Calculated properties

Crystal & Space group & Case & Method & Result & measured \\
\hline
tetragonal Fe$_{2}$PtPd & P4/mmm & ε$_{biax}$ = +1.6% in the (001) plane & DFT-r2SCAN & lowest optical phonon at the zone centre (negative if imaginary) 107.0 cm⁻¹ & - \\
orthorhombic BaMg$_{4}$Zn$_{2}$ & Cmmm & - & DFT-r2SCAN & volume 25.0 Å³ per atom & - \\
monoclinic zinc metasilicate pyroxene & - & - & DFT-r2SCAN & bulk modulus 87 GPa & bulk modulus 75 GPa (clinopyroxene HT-C2/c) \\
LaAlO3 & R-3c & Be migration by the interstitial mechanism, rhombohedral, charge +2 & DFT-r2SCAN & migration barrier (in all three dimensions) 1.05 eV & - \\
MgCdSe2 & Pmc21 & - & r2SCAN and r2SCAN+rVV10 & highest polar longitudinal frequency 325 cm-1 & - \\
orthorhombic CsRbPd$_{2}$O$_{4}$ & Amm2 & - & DFT-HSE06 & computed least direct gap 0.36 eV & - \\
CaAt2 & P-3m1 & - & r2SCAN+rVV10 & layer electron affinity 2.54 eV; layer thickness between outermost nuclei 3.74 Å; layer strain when freed 0.0 %; layer spacing in the crystal 7.21 Å; shortest contact between layers 4.35 Å & - \\
tetragonal TiZr$_{2}$Si$_{2}$ & P4/mbm & - & PBEsol+DMFT & computed band gap 0.00 eV & - \\
monoclinic Fe$_{4}$(C$_{2}$O$_{4}$)(PO$_{4}$)$_{2}$·2H$_{2}$O & P2$_{1}$/c & - & r2SCAN+U+rVV10 & electrons per atom (filled shells, P 3p) 1.0; band centre from the valence band top (filled shells, P 3p) -6.88 eV; electrons per atom (filled shells, O 2p) 5.0; band centre from the valence band top (filled shells, O 2p) -4.99 eV & - \\
trigonal NiPdNpO$_{6}$ & P$\bar{3}$1c & - & r2SCAN+U & electron density of states mass 6.6 m_e; effective density of conduction states at 300 K 4.3e+20 per cm³; distance to the next conduction band of its spin 0.00 eV; distance to the conduction bottom of the other spin 0.06 eV; hole mass 10 m_e; hole density of states mass 9.4 m_e & - \\
rhombohedral Na$_{2}$Mn$_{3}$Br$_{8}$ & R$\bar{3}$m & - & r2SCAN+U+rVV10 shifted to the HSE06 gap & refractive index at 589 nm (across c) 1.88; refractive index at 589 nm (along c) 1.87 & - \\
monoclinic SnS$_{3}$ & P2$_{1}$/m & - & r2SCAN+rVV10 & shear modulus 10 GPa; Young's modulus 25 GPa & - \\